Simulation summary

- tetragonal BaC2: r2SCAN electronic permittivity 3.30, ionic permittivity 7.37, refractive index 1.82, birefringence 0.135, reflectance below the gap 0.084, electronic polarisability 7.19 Å³ per formula unit
- In4Sb3As (P-43m), neutral As vacancy, As-rich: r2SCAN+rVV10 formation energy 2.93 eV
- trigonal CdHgS2 (P3m1): r2SCAN+rVV10 shifted to the HSE06 gap refractive index at long wavelengths 2.57, electronic permittivity 6.59, refractive index at 589 nm 2.64, birefringence at long wavelengths 0.034, birefringence at 589 nm 0.020, onset of direct absorption at 1 per μm 1.20 eV
- rhombohedral Rh2BaSb (R-3m): PBEsol density of states within about 0.2 eV of the Fermi level 0.421 states/eV per atom, mean Fermi velocity 4.247 10⁵ m/s
- LiNbO3-type SnZnO3 (R3c), +2.25% uniaxial strain along [0001]: PBEsol energy relative to the unstrained cell 3.280 meV/atom, uniaxial stress, positive in tension 4.184 GPa
- alpha-Al2O3 (R-3c), C replacing Al complexed with Ca replacing Al (C_Al–Ca_Al): PBE0 (remark: C_Al–Ca_Al(-4) has rearranged away from the named sites; the host may rearrange around C_Al–Ca_Al(-4); C_Al–Ca_Al(-4) may not be converged; the host may rearrange around C_Al(-3)) binding energy (positive if they attract) (C_Al(-3) + Ca_Al(-1) → C_Al–Ca_Al(-4)) -0.90 eV
- monoclinic C6Cl6 (P21/c): r2SCAN+D3(BJ) electron effective mass 0.87 electron masses
- Y3Ga4Ge2 (C2/m): r2SCAN colour CIELAB (L*) 77, colour CIELAB (a*) 0.00, colour CIELAB (b*) 4, colour CIELAB (C*) 4
- orthorhombic CuNaF3(001) surface (Pnma), 10.7 Å film: r2SCAN surface ionization energy 6.51 eV
- orthorhombic Sc4BSe3 (Cmmm): r2SCAN field gradient Vzz (B) -0.13 ×10²¹ V/m², field gradient's asymmetry (B) 0.55, quadrupole coupling size (B) 0.124 MHz, highest NQR line (B) 0.065 MHz
- tetragonal Be2Na4K2O5 (P42/mnm): r2SCAN computed band gap 3.17 eV
- Ti2MnSe3S3 (Cm): PBEsol density of states within about 0.2 eV of the Fermi level 0.257 states/eV per atom, spin polarisation near the Fermi level -22.26 %, largest spin moment on one atom 2.801 μB